Computed values

compound, symmetry, method, remark, result
Sc₃In₃Se₄S₂, Cmcm, r2SCAN+rVV10, -, total magnetic moment 0.00 μB/formula unit
LiNi₄O₅, C2/m, r2SCAN, -, magnetic moment 0.00 μB/formula unit
CoCrF₅, Immm, r2SCAN+U, -, net moment 0.00 μB/formula unit
FeCo₂Sn₃, Cmmm, PBE, other calculations of this phase find no net moment, magnetic moment 1.73 μB per formula unit